DFT results

[r2SCAN+rVV10] CaScBi (space group I4/mmm): modulus of the Sc atomic spin moment with SO coupling = 0.52 Bohr magnetons, net spin moment μ_S from a spin-orbit calculation = 0.75 μB per formula unit
[r2SCAN+U+rVV10] Tl2PbMnBr6 (space group R-3, No. 148): modulus of the Mn atomic spin moment with SO coupling = 4.53 Bohr magnetons
[r2SCAN+rVV10] Tl3CeSb2S6 (space group C2/m, No. 12): modulus of the Ce atomic spin moment with SO coupling = 0.95 Bohr magnetons, net spin moment μ_S from a spin-orbit calculation = 0.98 μB per formula unit
[DFT-r2SCAN] HfFeAl5 (space group P4/mmm, No. 123): modulus of the Fe atomic spin moment with SO coupling = 1.28 Bohr magnetons